Free holes in Ba$_3$AlP$_3$ (Cmce) was studied in r2SCAN + SOC (remark: The undoped crystal's own electrons and holes change the coefficient by 10 μV/K or more up to 10¹⁸ per cm³ at 900 K, and the second set's often at heavier doping and lower temperature too. Those values hang on the gap, and on giving electrons and holes the same relaxation time. r2SCAN usually makes a gap too narrow. HSE06 gives these bands a gap of 1.31 eV), where its Seebeck coefficient (1e+18 cm⁻³ doping, 600 K) equals 674 μV K⁻¹, its Seebeck coefficient (1e+19 cm⁻³ doping, 600 K) equals 476 μV K⁻¹, its Seebeck coefficient (1e+20 cm⁻³ doping, 600 K) equals 281 μV K⁻¹ and its Seebeck coefficient (1e+21 cm⁻³ doping, 600 K) equals 109 μV K⁻¹. Within r2SCAN, scheelite SrWO4 (I41/a) (at 300 K) is found to have a Λ$_{median}$ of heat-carrying phonons of 19 nm, a median group velocity of heat-carrying phonons of 2.2 km s⁻¹ and a median τ of heat-carrying phonons of 8.2 ps. Within r2SCAN+rVV10 with HSE06 band edges, a WTe$_2$/PtSTe van der Waals heterostructure (remark: this method failed a lab check: barrier for holes) is found to have a ΔE$_v$ (PtSTe relative to WTe$_2$) of -0.234 eV. Within r2SCAN+U, LiVO$_2$ (C2/m) is found to have a constant-volume specific heat capacity at 298 K of 0.841 kJ/(kg K). Ba$_5$In (C2/m) was studied in r2SCAN, where its DOS at the Fermi level equals 0.89 per eV per atom. Within HSE06, a W substitutional on Sb in Sr$_3$Ga$_3$SbSi$_2$O$_{14}$ (P321) is found to have an ε(0/+) − E$_v$ of 3.98 eV, an E$_c$ − ε(0/+) of 1.54 eV, an ε(-/0) − E$_v$ of 4.95 eV and an E$_c$ − ε(-/0) of 0.56 eV. Pd$_5$GeP (P4/mmm) was studied in r2SCAN, where its L* value equals 82, its a* value equals -1, its CIELAB b* equals 3 and its metric chroma C*$_{ab}$ equals 4. VWMo$_6$ (P4/mmm) was studied in r2SCAN, where its C11 equals 428 GPa, its C12 equals 219 GPa, its C13 equals 161 GPa, its C33 equals 489 GPa, its C44 equals 104 GPa and its C66 equals 164 GPa. RhIrGa$_2$ (P4/mmm) was studied in r2SCAN, where its intraband plasma frequency equals 5.27 eV, its rms band velocity at the Fermi level equals 5.76 ×10⁵ m/s, its ρ$_0$ × λ equals 14.2 ×10⁻¹⁶ Ω m², its minimum plasma frequency equals 5.21 eV, its largest principal value of ω$_p$ equals 5.29 eV and its ρλ along the most favorable axis equals 13.7 ×10⁻¹⁶ Ω m². Within HSE06, FrHF$_2$ (I4/mcm) is found to have a calculated energy gap of 7.83 eV. NaScBr3 (P-1) was studied in r2SCAN+rVV10, where its d$_{NN}$(Sc–Br) equals 2.69 Å and its d$_{NN}$(Na–Br) equals 2.79 Å. Within r2SCAN, Sr2Ag4Ga3Ge (P-4m2) is found to have a hyperbolic bandwidth of 0.00 eV and an absorptive part ε$_2$ of the interband dielectric function averaged from 800 to 2500 nm of 43. RhIr$_8$ (I4/mmm) was studied in r2SCAN, where its Fermi-level DOS projected onto Rh 4d orbitals (per eV per Rh atom) equals 0.75 and its Fermi-level DOS projected onto Ir 5d orbitals (per eV per Ir atom) equals 0.82. Within r2SCAN, the Li/AlN(10-10) interface is found to have an energy per unit interface area of 1.44 J/m². YCu$_2$Zn$_2$ (I4/mmm) was studied in r2SCAN, where its Fermi-level DOS projected onto Y 4d orbitals (per eV per Y atom) equals 0.97, its Fermi-level DOS projected onto Cu 3d orbitals (per eV per Cu atom) equals 0.094 and its Fermi-level DOS projected onto Zn 3d orbitals (per eV per Zn atom) equals 0.008. Sc2Fe5C4 (Fmmm) was studied in r2SCAN, where its crystallographic density D$_x$ equals 6.16 g/cm3. Within WC, face-centered cubic gold (+1.5% [001] uniaxial strain) (remark: doubtful: the k-mesh, or the interpolation on it, may be too coarse) is found to have a strain-induced change in total energy of 0.063 meV per atom and a stress along the uniaxial loading direction (positive for tension) of 0.506 GPa. BaCaZrSnO$_6$ (F-43m) was studied in r2SCAN shifted to the HSE06 gap, where its long-wavelength index of refraction equals 1.97, its high-frequency relative permittivity equals 3.88, its real part of the complex refractive index at 589 nm equals 2.01, its reciprocal dispersive power equals 39, its threshold energy for direct absorption of 1 per micrometer equals 5.96 eV and its calculated optical absorption onset relative to E$_g$ equals 0.32 eV. Within r2SCAN+U+rVV10 shifted to the HSE06 gap, NaTl2MnCl6 (I4/m) is found to have a calculated optical absorption onset relative to E$_g$ of 0.10 eV, a threshold energy for direct absorption of 10 per micrometer of 2.84 eV, an α at 589 nm (direct transitions only) of 2.6 per μm and a η$_{max}$ of an ideal 0.5 μm thick solar cell (direct transitions only) of 25.0 %. CsZnSb (R3m) was studied in r2SCAN, where its calculated energy gap equals 0.82 eV. Sr6InCr(BO3)6 (R-3) was studied in r2SCAN+U, where its cell volume per atom equals 12.0 Å3/atom. MnFeHfN3 (Pmn21) was studied in r2SCAN, where its formation energy equals -0.88 eV/atom. Sc2BiSbS6 (Cm) was studied in r2SCAN+rVV10+SOC (remark: doubtful: it includes the strain energy of another functional's geometry), where its formation energy equals -1.27 eV/atom. A Na substitutional on Rb in Rb$_2$MnSe$_2$ (Ibam) (1 of 12 replaced) was studied in PBEsol+DMFT (remark: not the ground state), where its max. long-lived d moment (PM state) equals 4.793 μ_B and its maximum short-time (τ = 0) d-shell moment equals 4.815 μ_B.